K4Zr5O12 (P-3m1) was studied in r2SCAN meta-GGA, where its magnetic moment per formula unit equals 0.00 μB.
Within r²SCAN+rVV10, orthorhombic nickel diselenide is found to have a M_tot of 0.00 μB per formula unit.
Within PBE+U, Mg2V2Nb2O9 (P-3c1) is found to have a net moment per formula unit of 0.00 μB.
Within DSH, CaVI4 (P2/m) (remark: another spin order may be lower) is found to have a total magnetic moment per formula unit of 3.0 μB.
Within PBE0, BaInFeF6 (P3m1) (remark: another spin order may be lower) is found to have a magnetic moment of 5.00 μB per formula unit.
Cu2Si2O5 (Ccc2) was studied in r²SCAN+U+rVV10, where its total magnetic moment per formula unit equals 0.00 μB.
Within r²SCAN+rVV10, K2SrY2Se5 (P2/m) is found to have a magnetic moment of 0.00 μB/formula unit.
Within r2SCAN meta-GGA, CrCoPt2 (P4/mmm) is found to have a net magnetic moment of 1.19 μB per formula unit.
Within rev-vdW-DF2, bismuth diselenide (BiSe2) (C2/m) is found to have a magnetic moment of 0.00 μB/formula unit.
La2UTc2 (C2/c) was studied in r²SCAN+rVV10, where its magnetic moment per formula unit equals 0.00 μB.
Within r2SCAN meta-GGA, Sc2Co2In (P4/mbm) is found to have a net magnetic moment of 1.87 μB/formula unit.
Gd4AuO4N (P-3m1) was studied in r2SCAN meta-GGA, where its total magnetic moment per formula unit equals 0.00 μB.
manganese ditelluride (MnTe2) (R-3m) was studied in rMS-RPBEl, where its total spin moment equals 3.11 μB per formula unit.
Within r2SCAN meta-GGA, CoIn2GeO6 (R3) (remark: other calculations of this phase find no net moment) is found to have a net moment per formula unit of 3.0 μB.
Within r2SCAN meta-GGA, ScMo(PO4)3 (R-3) is found to have a net magnetic moment of 0.00 μB per formula unit.
Within r2SCAN meta-GGA, LaY6In (P4/mmm) is found to have a total magnetic moment per formula unit of 0.79 μB.
Within r2SCAN meta-GGA, Na4MgSi2Se6 (C2) is found to have a total magnetic moment of 0.00 μB/formula unit.
NaLiS (Pnma) was studied in r²SCAN+rVV10, where its magnetic moment equals 0.00 μB per formula unit.
Within r2SCAN meta-GGA, Y3ScSi3 (Cc) (remark: the magnetic order is undecided) is found to have a net magnetic moment of 1.02 μB/formula unit.
Cu5Ti2I13 (P1) was studied in r²SCAN+rVV10, where its net moment per formula unit equals 0.00 μB.
LuIr2In (Fm-3m) was studied in r2SCAN meta-GGA, where its net moment equals 0.00 μB/formula unit.
PrNiRh (Imma) was studied in r2SCAN meta-GGA (remark: 4f moments left out), where its magnetic moment equals 0.00 μB/formula unit.
Cs2CoN (I4/mcm) was studied in r2SCAN meta-GGA, where its total spin moment equals 1.0 μB per formula unit.
kesterite Ag2ZnSiS4 was studied in HSE06+D3, where its magnetic moment per formula unit equals 0.00 μB.